C15 HfNi₂ (Fd3̄m) was studied in DFT-r2SCAN, where its unit-cell volume equals 323.5 Å³ and its number of formula units Z equals 8.

ordered In₀.₅Ga₀.₅Ni (P4/mmm) was studied in DFT-HSE06, where its volume of the unit cell (4 atoms) equals 54.30 Å³ and its volume per atom equals 13.58 Å³.

ordered Na₀.₅Li₀.₅AlTe₂ (I4̄2m) was studied in HSEsol, where its conventional cell volume equals 500.0 Å³ and its number of atoms in the cell equals 16.

KAuCl₃ (C2/m) was studied in HSEsol, where its unit cell volume equals 565.6 Å³, its number of formula units Z equals 4 and its volume per atom equals 28.28 Å³.

Within DFT-PBEsol, Co₄Ni₃Ga (I4/mmm) is found to have a unit cell volume of 170.8 Å³ and a number of atoms in the cell of 16.

Ta5W (P-1) was studied in DFT-PBEsol, where its unit cell volume (6 atoms) equals 103.7 Å³.

DyIrSi3 (I4mm) was studied in DFT-r2SCAN, where its unit cell volume (Z = 2) equals 171.0 Å³ and its volume per atom equals 17.10 Å³.

Ti₂ReO₆ (P2₁/c) was studied in DFT-r2SCAN, where its cell volume equals 383.0 Å³ and its number of formula units Z equals 4.

Within r²SCAN+rVV10, Rb3DyBi2S6 (C2/m) is found to have a unit cell volume of 668.4 Å³ and a number of formula units Z of 2.

Within PET-OMAD-S (machine-learned potential), ScGaN2 (Fd-3m) is found to have a volume of the unit cell of 658.7 Å³ and a number of atoms in the cell of 64.

Y₂Pd₃Ge₄ (Cmce) was studied in DFT-r2SCAN, where its unit cell volume equals 648.7 Å³ and its number of formula units Z equals 4.

Within DFT-PBEsol, Co₇Ru (Im3̄m) is found to have a cell volume of 179.2 Å³ and a number of atoms in the cell of 16.